Task: estimate the DFT-LDA result for monoclinic Ir2Au2Ga3Sn3 (Pm).
Answer: unit-cell volume (Z = 1) 189.2 Å³ and volume per atom 18.92 Å³

Task: estimate the r²SCAN result for MgAlSi2Te6 (P312).
Answer: cell volume V (Z = 1) 310.1 Å³

Task: estimate the GGA-PBEsol result for In2Al2PAs3 (Pmm2).
Answer: volume of the unit cell 197.6 Å³ and number of formula units Z 1

Task: estimate the r²SCAN result for orthorhombic BaPtCd (Cmcm).
Answer: cell volume V 344.6 Å³, number of atoms in the cell 12 and volume per atom 28.71 Å³

Task: estimate the r2SCANh result for Cr2GeC MAX phase (P6_3/mmc).
Answer: cell volume V 97.68 Å³ and number of formula units Z 2

Task: estimate the PET-MAD-S 1.6 (machine-learned potential) result for orthorhombic Au4Ga4Se6TeS (Amm2).
Answer: volume of the unit cell 1158 Å³ and number of formula units Z 2

Q: What does r²SCAN give for rhombohedral CsBiO3 (R-3)?
A: The unit-cell volume (hexagonal axes, 30 atoms) is 607.5 Å³.

Task: estimate the r²SCAN result for orthorhombic YFeBC (Pmc2_1).
Answer: volume of the conventional unit cell (Z = 2) 104.4 Å³

Q: What does r2SCAN+rVV10 give for MnWSiS6 (I222)?
A: The volume of the conventional unit cell is 909.0 Å³ and the number of atoms in the cell is 36.

Q: What does MACE-MPA-0 (machine-learned potential) give for trigonal LaAl3O6 (P3m1)?
A: The unit cell volume (10 atoms) is 121.0 Å³ and the volume per atom is 12.10 Å³.

Task: estimate the GGA-PBEsol result for Nb (Im-3m).
Answer: volume of the unit cell (2 atoms) 34.99 Å³

Q: What does r²SCAN give for ThAg2P2 (P-3m1)?
A: The conventional cell volume is 105.3 Å³ and the number of atoms in the cell is 5.

Q: What does r2SCAN+U give for trigonal Cu3Co2AlO6 (P-3m1)?
A: The cell volume V (Z = 1) is 118.4 Å³.

Task: estimate the DFT-LDA result for hexagonal Mg2MoN2F (P-6m2).
Answer: volume of the conventional unit cell 67.25 Å³ and number of formula units Z 1

Task: estimate the DFT-LDA result for KNO3 (R3m) (remark: doubtful: it relaxed to a cell whose proportions differ from the given one's by over 8%).
Answer: unit cell volume (hexagonal axes, Z = 3) 197.9 Å³

Q: What does r²SCAN give for tetragonal TaNb2C3 (I4/mmm)?
A: The unit cell volume (Z = 2) is 134.6 Å³.